DFT results

Sr4OF6 (space group P42/nmc); r2SCAN; elastic constant C11: 109 GPa; elastic constant C12: 48.6 GPa; elastic constant C13: 52.5 GPa; elastic constant C33: 107 GPa; elastic constant C44: 32.6 GPa; elastic constant C66: 28.8 GPa
Rb2OsO2F4 (space group C2/m, monoclinic), +0.75% [010]/[100] shear strain; SevenNet-l3i5 (machine-learned potential); E_strain: 0.033 meV per atom; shear stress: 0.082 GPa
Mg2Ta2C3 (space group R-3m, rhombohedral); LDA; average volume per atom: 13 Å^3/atom
Y3Al4Ge2 (space group P-62m, hexagonal); r2SCAN; elastic constant C11: 136 GPa; elastic constant C12: 58.1 GPa; elastic constant C13: 55.2 GPa; elastic constant C33: 145 GPa; elastic constant C44: 66.9 GPa
rhombohedral perovskite cesium tribromogermanate, holes; r2SCAN+SOC; maximum PF/τ at 900 K with a Seebeck coefficient of at least 100 μV/K in magnitude: 7.4 ×10¹⁰ W/(m K² s)
CuIrO2 (space group P63/mmc); r2SCAN+U; average volume per atom: 12 Å^3/atom
CuAl3As2S2 (space group P-4m2, tetragonal), with the lattice vectors of CuAl3As2Se2; LDA; calculated min. direct gap: 0.823 eV
Ba3V2O8 (0001) covered by WSe2 (0001); r2SCAN+rVV10 with HSE06 band edges; valence band step from Ba3V2O8 to WSe2: 0.701 eV; conduction band step from Ba3V2O8 to WSe2: -3.23 eV
Ba3Ni4Ga4 (space group I-43m, cubic); r2SCAN; imaginary part of the dielectric constant due to interband transitions at 3 eV: 9.2; imaginary part of the dielectric constant due to interband transitions at 5 eV: 5.7
hexagonal NbN (10-10)/In4Sn3O12 (001) Schottky contact; r2SCAN+rVV10 with HSE06 band edges (remark: this method failed a lab check: a barrier's change between two metals on one substrate); Schottky barrier height for electrons: -0.66 eV; Schottky barrier height for holes: 3.44 eV
lead(II) titanate (space group R-3, rhombohedral); r2SCAN; number of electrons in occupied 2p states per O atom: 4.9; mean energy of the filled oxygen 2p states measured from the valence band edge: -2.84 eV
CuMgScSe3 (space group Cmcm); r2SCAN; calculated direct band gap: 0.93 eV